Computed values

We ran r²SCAN+rVV10 on hexagonal PrTbH2I4 (#187) and found that its unit cell volume is 222.4 Å³, its number of formula units Z is 1 and its volume per atom is 27.80 Å³.
When triclinic Nb3Te2Se4 (#1) is calculated with r²SCAN+D3(BJ), the unit cell volume (9 atoms) is 214.8 Å³.